Calculated properties

vanadium antimonate (VSbO4) [#14]
functional: r²SCAN
energy above the ground-state hull: 0.0 meV atom⁻¹
cohesive energy: 5.17 eV per atom
mass per unit volume: 5.95 g/cm3
E_form (SOC): -2.067 eV per atom
measured: VSbO4 (P42/mnm): density 5980 kg/m³

F2Fe2OS2Sr2 [#139]
functional: r²SCAN
average Sr Bader charge: 1.64 e
average Fe Bader charge: 1.19 e
average O Bader charge: -1.35 e
average S Bader charge: -1.30 e
average F Bader charge: -0.86 e

tetragonal ZrH2(101) on trigonal CaMg2As2(0001)
functional: r2SCAN+rVV10
shortest nearest-neighbor distance across the interface: 2.00 Å
interface dipole: 0.94 eV

Ti4InBiN2 [P-6m2], B substituting for N, 1 in 8
functional: HSE
density of states N(E) averaged over approximately E_F ± 0.4 eV: 0.473 states/eV per atom

La5Zn3 intermetallic [#140]
functional: r²SCAN
La 5d contribution to N(E_F) in states per eV per La atom: 0.97
La 4f contribution to N(E_F) in states per eV per La atom: 0.11
Zn 3d contribution to N(E_F) in states per eV per Zn atom: 0.009

Er4NiGa12 intermetallic [#229]
functional: r²SCAN
Er 5d contribution to N(E_F) in states per eV per Er atom: 0.19
Ni 3d contribution to N(E_F) in states per eV per Ni atom: 0.17
Ga 4s contribution to N(E_F) in states per eV per Ga atom: 0.051
Ga 4p contribution to N(E_F) in states per eV per Ga atom: 0.096

magnesium antimonide (Mg3Sb2) [#167]
functional: r2SCAN shifted to the HSE06 gap + spin-orbit coupling
ordinary-ray index of refraction at a wavelength of 589 nm: 4.06
refractive index along the c axis at 589 nm: 4.15

tantalum rhodium antimonide (Ta4Rh5Sb5) [#82], (3 1 2)-oriented surface, top layer RhSb, then Ta4Rh3Sb4, from the bulk band edges
functional: HSE
E_vac − E_CBM: 3.35 eV

Ta4N5 [I4/m], (001) surface
functional: GGA-PBEsol
work function Φ: 3.14 eV

calcium lanthanum telluride (CaLa4Te5) [#139]
functional: r2SCAN+rVV10
calcium electric field gradient (V_zz): -0.29 ×10²¹ V/m²
calcium electric field gradient (EFG) asymmetry parameter: 0.00
magnitude of the Ca quadrupole coupling constant: 0.285 MHz
highest ν_NQR(Ca): 0.061 MHz

GaN–a-Ta0.8Mg0.2O1.34N0.57 interface
functional: r2SCAN with hybrid band edges
remark: a learned potential made the glass
hole barrier height: 0.063 eV

vanadium chromium phosphide (VCrP8) [#5]
functional: r²SCAN
remark: doubtful: a missing or small moment may come from starting with too little spin, or none
formation energy: -0.35 eV per atom